First-principles data

* BaMn8O16 (space group No. 13): DFT-HSE06 calculated bandgap 1.62 eV
* tetragonal diplatinum silicide, Zn replacing Pt (Zn_{Pt}), x_Zn = 12.5%: r2SCAN-L electronic DOS in a window of about ±0.4 eV centered on the Fermi energy 0.346 states/eV per atom
* Mg2O7Si2Sr (space group No. 44): DFT-PBEsol Hill-averaged shear modulus G_H 68.98 GPa, Hill Young's modulus E_H 176.8 GPa, Voigt-Reuss-Hill Poisson ratio ν_VRH 0.281, polycrystalline longitudinal sound velocity 7.660 km s⁻¹, transverse wave speed c_T in a polycrystalline solid 4.227 km s⁻¹
* Ag3Br12Ca4Cs (space group No. 204): r2SCAN+rVV10 distance to the convex hull 34 meV atom⁻¹, cohesive energy E_c 3.54 eV/atom, density 4.27 g cm⁻³
* Ir7Pb6Y4 (space group No. 229), constrained to the Y4Ir7Ge6 lattice: DFT-r2SCAN bulk modulus B 309 GPa
* Ti5Mo2Zn2C6 (space group R-3m): DFT-r2SCAN density 6.25 g cm⁻³, cohesive energy E_c 6.25 eV/atom, electronic DOS g(E_F) 0.227 per eV per atom
* C6H6N4O3Pb (space group No. 2), electrons in the conduction band: HSE06 + SOC (remark: The electrons are so heavy that they may hop rather than move in bands, which the calculation assumes) thermopower at 600 K for a doping level of 1e+18 cm⁻³ -760 uV/K, thermopower at 600 K for a doping level of 1e+19 cm⁻³ -561 uV/K, thermopower at 600 K for a doping level of 1e+20 cm⁻³ -362 uV/K, thermopower at 600 K for a doping level of 1e+21 cm⁻³ -152 uV/K
* SrZn2GaAl (space group I4mm): DFT-r2SCAN E_form -0.34 eV/atom